DFT results

Crystal, Symmetry, Functional, Result
NaLiY2Te4, "P2/m, #10", r2SCAN+rVV10, theoretical least direct gap with spin-orbit coupling 1.11 eV
La2Ni2ZnGa3, "Cmmm, #65", r2SCAN, colour CIELAB (L*) 76; colour CIELAB (a*) 1; colour CIELAB (b*) 2; colour CIELAB (C*) 2
CaSi(PO4)2, "C2/m, #12", r2SCAN, bulk modulus 102 GPa
Pm-3m HfRu(100) on Pm-3m RuAl(110), -, r2SCAN+rVV10, work of separation 4.50 J/m²; shortest distance across 2.51 Å; contact potential -0.49 eV